DFT results

HfZrSeS5 (Pm), at 300 K
functional: r²SCAN+rVV10
κ_L along a: 8.8 W/(m K)
κ_lat (b axis): 17 W/(m K)
lattice thermal conductivity along the c axis: 1.6 W/(m K)

Cr2O5 (Pmmn), at 300 K
functional: r²SCAN+U+rVV10
κ_L along a: 8.4 W/(m K)
κ_lat (b axis): 7.2 W/(m K)
lattice thermal conductivity along the c axis: 2.1 W/(m K)

BaIn2P2 (P63/mmc), at 300 K
functional: r²SCAN+rVV10
κ_L along a: 8.6 W/(m K)
κ_lat (b axis): 8.6 W/(m K)
lattice thermal conductivity along the c axis: 5.2 W/(m K)

KHoW2O8 (C2/c), at 300 K
functional: DFT-r2SCAN
κ_L along a: 2.3 W/(m K)
κ_lat (b axis): 2.1 W/(m K)
lattice thermal conductivity along the c axis: 3.2 W/(m K)

AgInSnS4 (Imma), at 600 K
functional: DFT-r2SCAN
κ_L along a: 1.2 W/(m K)
κ_lat (b axis): 1.0 W/(m K)
lattice thermal conductivity along the c axis: 1.2 W/(m K)

IrP2O7 (P-1), at 600 K
functional: DFT-r2SCAN
κ_L along a: 3.8 W/(m K)
κ_lat (b axis): 3.3 W/(m K)
lattice thermal conductivity along the c axis: 3.1 W/(m K)

CoAsS (P213), at 300 K
functional: DFT-r2SCAN
κ_ph: 29 W/(m K)
isotope-pure lattice thermal conductivity (LTC): 29 W/(m K)
lattice contribution to the thermal conductivity with 100 nm grains: 15 W/(m K)
lattice thermal diffusivity (D_lat): 12 mm²/s
volumetric specific heat at constant volume: 2.50 MJ/(m³ K)
C_v-weighted anharmonic phonon linewidth as % of frequency: 0.23

CdSnAsP (I212121), at 300 K
functional: r²SCAN+rVV10
κ_ph: 11 W/(m K)
isotope-pure lattice thermal conductivity (LTC): 11 W/(m K)
lattice contribution to the thermal conductivity with 100 nm grains: 3.6 W/(m K)
lattice thermal diffusivity (D_lat): 7.3 mm²/s
volumetric specific heat at constant volume: 1.45 MJ/(m³ K)
C_v-weighted anharmonic phonon linewidth as % of frequency: 1.0

Co2MnS4 (Fd-3m), at 600 K
functional: DFT-r2SCAN
κ_ph: 11 W/(m K)
isotope-pure lattice thermal conductivity (LTC): 11 W/(m K)
lattice contribution to the thermal conductivity with 100 nm grains: 6.8 W/(m K)
lattice thermal diffusivity (D_lat): 4.4 mm²/s
volumetric specific heat at constant volume: 2.49 MJ/(m³ K)
C_v-weighted anharmonic phonon linewidth as % of frequency: 1.0

Hg2ZnS3 (Cmc21), at 300 K
functional: DFT-r2SCAN
κ_ph: 0.76 W/(m K)
isotope-pure lattice thermal conductivity (LTC): 0.76 W/(m K)
lattice contribution to the thermal conductivity with 100 nm grains: 0.55 W/(m K)
lattice thermal diffusivity (D_lat): 0.47 mm²/s
volumetric specific heat at constant volume: 1.63 MJ/(m³ K)
C_v-weighted anharmonic phonon linewidth as % of frequency: 4.7

CsSi(P2O7)F (P21), at 300 K
functional: DFT-r2SCAN
κ_ph: 2.0 W/(m K)
isotope-pure lattice thermal conductivity (LTC): 2.0 W/(m K)
lattice contribution to the thermal conductivity with 100 nm grains: 1.8 W/(m K)
lattice thermal diffusivity (D_lat): 1.1 mm²/s
volumetric specific heat at constant volume: 1.79 MJ/(m³ K)
C_v-weighted anharmonic phonon linewidth as % of frequency: 1.9

CeVO4Cl (C2/m), at 600 K
functional: DFT-r2SCAN
κ_ph: 1.6 W/(m K)
isotope-pure lattice thermal conductivity (LTC): 1.6 W/(m K)
lattice contribution to the thermal conductivity with 100 nm grains: 1.5 W/(m K)
lattice thermal diffusivity (D_lat): 0.71 mm²/s
volumetric specific heat at constant volume: 2.32 MJ/(m³ K)
C_v-weighted anharmonic phonon linewidth as % of frequency: 7.8